Calculations on Y2GeBr2 (R-3m) with DFT (LDA) yield a unit-cell volume (hexagonal axes, 15 atoms) of 399.5 Å³ and a volume per atom of 26.63 Å³.
Calculations on AlIn5P6 (Cm) with SevenNet-l3i5 (machine-learned potential) yield a volume of the unit cell (Z = 2) of 612.2 Å³.
With OFR2, we obtain for Li2Ge (Cmcm) a conventional cell volume of 180.3 Å³, a number of formula units Z of 4 and a volume per atom of 15.03 Å³.
With PET-OMAD-S (machine-learned potential), we obtain for Ba2CuO2F (R-3m) a unit cell volume (hexagonal axes, 18 atoms) of 381.9 Å³ and a volume per atom of 21.22 Å³.
With DFT-HSE06, we obtain for zinc metagermanate (ZnGeO3) (R-3c) a unit cell volume (hexagonal axes, Z = 6) of 283.3 Å³.
With DFT-HSE06, we obtain for Y2CSe (R-3m) a unit cell volume (hexagonal axes) of 240.6 Å³ and a number of formula units Z of 3.
Calculations on Ru6Zn5Sn (Cmmm) with DFT-PBEsol yield a unit cell volume of 330.2 Å³ and a number of atoms in the cell of 24.
With DFT-r2SCAN, we obtain for Ca2CoMoO6 (I4/m) a volume of the conventional unit cell (Z = 2) of 229.0 Å³.
Calculations on MgSi5P2 (P-4m2) with r2SCAN+rVV10 yield a unit cell volume of 163.9 Å³, a number of atoms in the cell of 8 and a volume per atom of 20.49 Å³.
Calculations on Sn4SSe2Te (Cm) with DFT-PBEsol yield a unit-cell volume of 427.8 Å³, a number of formula units Z of 2 and a volume per atom of 26.74 Å³.
Calculations on Hg2TeS (R-3m) with DFT-r2SCAN yield a unit-cell volume (hexagonal axes) of 296.5 Å³ and a number of formula units Z of 3.
With DFT-PBEsol, we obtain for BaLaNO (R3m) a cell volume (hexagonal axes) of 232.3 Å³, a number of formula units Z of 3 and a volume per atom of 19.36 Å³.
Calculations on ZnGeSi2N4 (I-4) with DFT-PBEsol yield a conventional cell volume (16 atoms) of 178.8 Å³.
Calculations on W3SiGe5 (C2) with DFT-r2SCAN yield a cell volume V (Z = 2) of 265.9 Å³ and a volume per atom of 14.77 Å³.
Calculations on SrAc2S2H4 (I4/mmm) with DFT-r2SCAN yield a volume of the conventional unit cell (18 atoms) of 345.3 Å³ and a volume per atom of 19.18 Å³.
With bond-order (force field), we obtain for Cd2TeSe (P-4m2) a unit-cell volume of 122.5 Å³, a number of formula units Z of 1 and a volume per atom of 30.63 Å³.
Calculations on ZrNbO4 (P-4m2) with DFT (LDA) yield a cell volume V (6 atoms) of 62.37 Å³.
With DFT-PBE, we obtain for La3AlC (Pm-3m) a cell volume of 141.0 Å³ and a number of formula units Z of 1.
With DFT-r2SCAN, we obtain for Al2SSe2 (Cc) a cell volume (20 atoms) of 487.3 Å³.
Calculations on Sc2ZrIn (I4/mmm) with DFT-PBEsol yield a volume of the unit cell of 174.4 Å³ and a number of formula units Z of 2.
With PET-MAD-S 1.6 (machine-learned potential), we obtain for Nb2GaC (R-3m) a cell volume (hexagonal axes) of 174.4 Å³, a number of atoms in the cell of 12 and a volume per atom of 14.54 Å³.
Calculations on Ga2Al2NAs2P (Cm) with MACE-MPA-0 (machine-learned potential) yield a volume of the conventional unit cell (32 atoms) of 613.1 Å³.
With r2SCAN+rVV10, we obtain for ZrPt2S2Se4 (C2/m) a unit cell volume (18 atoms) of 396.7 Å³ and a volume per atom of 22.04 Å³.
With DFT-PBEsol, we obtain for W3Sn (Pm-3n) a unit cell volume (8 atoms) of 131.7 Å³ and a volume per atom of 16.47 Å³.